First-principles data

* monoclinic TbS₂ (space group #14): the free ion's multiplets μ_eff (free f ion, 300 K) 9.7 μB
* Sm3Y2CuBi3 (space group P63/mcm): the free ion's multiplets μ_eff (free f ion, 300 K) 1.6 μB
* SrEuSe2 (space group I41/amd): the free ion's multiplets μ_eff (free f ion, 300 K) 7.9 μB
* Gd2InGe2 (space group P4/mbm): the free ion's multiplets μ_eff (free f ion, 300 K) 7.9 μB
* cubic Sm₃AlC (space group #221): the free ion's multiplets μ_eff (free f ion, 300 K) 1.6 μB
* Yb2Ni7 (space group R-3m): the free ion's multiplets μ_eff (free f ion, 300 K) 4.5 μB
* UAu3Al4 (space group P4/mmm): the free ion's multiplets μ_eff (free f ion, 300 K) 3.8 μB
* Li2CeBr2Cl4 (space group C2/m): the free ion's multiplets μ_eff (free f ion, 300 K) 2.6 μB